First-principles data

At the r2SCAN+rVV10 level, Au (111) [Fm-3m]/CaGa$_{4}$O$_{7}$ (110) [C2/c] shows a minimum interfacial distance of 2.21 Å and a dipole potential step across the interface of -0.0219 eV.
At the DFT-r2SCAN level, Cu$_{2}$SnSe$_{2}$S in Cmc2$_{1}$, No. 36 (remark: may be too low, without LO-TO splitting) shows an upper limit of the phonon spectrum of 289 cm-1.
At the r2SCAN+rVV10 level, Y$_{4}$Al$_{4}$O$_{11}$ in P1, No. 1 shows a bulk elastic modulus of 190 GPa.
At the r2SCAN with spin–orbit coupling level, n-type conduction in Ba$_{2}$MgP$_{2}$ in Cmc2$_{1}$, No. 36 shows a S (600 K, doping 1e+18 cm⁻³) of -513 μV/K, a S (600 K, doping 1e+19 cm⁻³) of -318 μV/K, a S (600 K, doping 1e+20 cm⁻³) of -146 μV/K and a S (600 K, doping 1e+21 cm⁻³) of -71 μV/K.
According to DFT-HSE06, a (100)-oriented film of CsVS$_{3}$ (ca. 10 Å thick, in the ordered crystal's own setting) (remark: doubtful: this k-mesh is coarse for a metal) has an E$_{vac}$ − E$_{VBM}$ of 4.6 eV.
According to DFT-PBEsol, LaAuSe$_{2}$ in Pnnm, No. 58 has a lowest optical-branch frequency at the BZ center (negative for an imaginary mode) of 11.32 cm-1.
At the r2SCAN+rVV10 level, Pr5C2Br8 in P-1 shows an average Bader volume of Pr of 21.2 Å³, an average Bader volume of C of 15.6 Å³ and an average Bader volume of Br of 39.3 Å³.
According to r2SCAN+rVV10, WMo$_{2}$Se$_{2}$S$_{4}$ in P-6m2, No. 187 has an in-plane (ab) hole effective mass of 0.57 m₀ and a c-axis hole mass m$_{h}$,c of 14 m₀.